Calculated properties

Calculations on Ti3V3Si2B [P-62m] with r²SCAN yield a cell volume (9 atoms) of 121.2 Å³.
With SCC-DFTB (tight binding), we obtain for Ag [Fm-3m] a volume of the conventional unit cell (4 atoms) of 77.07 Å³.
With PET-OMat-S (machine-learned potential), we obtain for orthorhombic W₂ZrHf₂N₅ [Imm2, No. 44] a conventional cell volume of 223.3 Å³ and a number of atoms in the cell of 20.
Calculations on cubic AlNb [P2₁3, No. 198] with HISS yield a unit cell volume of 136.8 Å³ and a number of atoms in the cell of 8.
Calculations on BaY2TiO6 [Pnma] with r²SCAN yield a volume of the unit cell of 597.2 Å³, a number of formula units Z of 4 and a volume per atom of 14.93 Å³.
With PBE, we obtain for tetragonal Co₉YSi₄ [I4/mcm, No. 140] a unit cell volume of 676.5 Å³ and a number of formula units Z of 4.
With PBEsol, we obtain for rhombohedral SnPbSe₂ [R-3m, No. 166] a unit cell volume (hexagonal axes, 12 atoms) of 328.3 Å³.
Calculations on hexagonal ZnTe (zinc telluride) [P6₄22, No. 181] with SevenNet-l3i5 (machine-learned potential) yield a unit-cell volume of 159.9 Å³ and a number of atoms in the cell of 6.
Calculations on Cd2As2O7 [P-1] with MACE-MPA-0 (machine-learned potential) yield a unit cell volume (Z = 2) of 319.2 Å³.
With r2SCAN+D3(BJ), we obtain for In8Se5S3 [Cm] a cell volume V (32 atoms) of 913.6 Å³ and a volume per atom of 28.55 Å³.
Calculations on rhombohedral GeBiTe₂ [R-3m, No. 166] with PET-OMAD-S (machine-learned potential) (remark: doubtful: it relaxed to a cell whose proportions differ from the given one's by over 8%) yield a cell volume (hexagonal axes) of 344.3 Å³ and a number of formula units Z of 3.
With AM05, we obtain for monoclinic caustic soda [P2₁/m, No. 11] (remark: doubtful) a cell volume V (6 atoms) of 64.97 Å³.
With PBE+D3(BJ), we obtain for tetragonal ScOBiS₂ [P4/nmm, No. 129] a unit cell volume (10 atoms) of 197.9 Å³.
With PBEsol, we obtain for orthorhombic ordered Cd₀.₅Zn₀.₅S [Pmn2₁, No. 31] a conventional cell volume of 174.1 Å³ and a number of atoms in the cell of 8.
With r²SCAN, we obtain for hexagonal AgCs₃S [P6₃/mmc, No. 194] a unit cell volume (10 atoms) of 544.4 Å³.
Calculations on orthorhombic CrCdCsF₆ [Imma, No. 74] with PBE+U yield a volume of the conventional unit cell of 651.6 Å³ and a number of atoms in the cell of 36.
Calculations on 4H-germanium [P6₃/mmc, No. 194] with CHGNet 0.3.0 (machine-learned potential) yield a volume of the conventional unit cell of 190.9 Å³ and a number of atoms in the cell of 8.
Calculations on orthorhombic La₃Ge [Cmcm, No. 63] with r²SCAN yield a volume of the conventional unit cell of 524.5 Å³ and a number of formula units Z of 4.
Calculations on orthorhombic NbSc₂Sb [Ama2, No. 40] with PBEsol yield a unit cell volume (16 atoms) of 321.6 Å³.
Calculations on Rb2AgBiF6 [P21/c] with r²SCAN yield a conventional cell volume of 385.6 Å³, a number of formula units Z of 2 and a volume per atom of 19.28 Å³.
Calculations on ScCo2Si2 [I4/mmm] with PBEsol yield a unit cell volume (10 atoms) of 132.6 Å³.
Calculations on cubic Mn₃GaN (manganese gallium nitride) [Pm-3m, No. 221] with PBE yield a unit cell volume (Z = 1) of 53.69 Å³ and a volume per atom of 10.74 Å³.
With r2SCAN+rVV10, we obtain for TlYTe2 [R-3m] a unit-cell volume (hexagonal axes) of 411.1 Å³ and a number of atoms in the cell of 12.
With r²SCAN, we obtain for orthorhombic RuNb₂Zr [Immm, No. 71] a unit cell volume of 142.2 Å³, a number of atoms in the cell of 8 and a volume per atom of 17.77 Å³.
With PBEsol, we obtain for tetragonal Cu₈Pt [I4/mmm, No. 139] a volume of the unit cell of 212.5 Å³ and a number of formula units Z of 2.
With MACE-MPA-0+D3(BJ) (machine-learned potential), we obtain for monoclinic AlGaIn₃As₂Sb₃ [Cm, No. 8] a unit cell volume of 591.8 Å³, a number of formula units Z of 2 and a volume per atom of 29.59 Å³.
With r²SCAN, we obtain for cubic GaBe₄Rh [F-43m, No. 216] a unit cell volume of 228.0 Å³, a number of atoms in the cell of 24 and a volume per atom of 9.500 Å³.
Calculations on orthorhombic Zn₄CdSeTe₄ [Imm2, No. 44] with PBEsol yield a unit cell volume of 557.6 Å³ and a number of formula units Z of 2.
Calculations on trigonal Sn₆Cu₂Pd₃Co [P-3m1, No. 164] with CHGNet 0.3.0 (machine-learned potential) yield a unit cell volume of 234.9 Å³ and a number of atoms in the cell of 12.
Calculations on monoclinic Al₃BN₄ [Pm, No. 6] with PET-MAD-S 1.6 (machine-learned potential) yield a unit-cell volume (Z = 2) of 147.7 Å³.
Calculations on Lu4O5S [P-3m1] with PBE yield a volume of the conventional unit cell (Z = 1) of 143.0 Å³ and a volume per atom of 14.30 Å³.
With SevenNet-0 (machine-learned potential), we obtain for trigonal PbSn₂SeTe₂ [P3m1, No. 156] a conventional cell volume of 192.1 Å³, a number of formula units Z of 1 and a volume per atom of 32.02 Å³.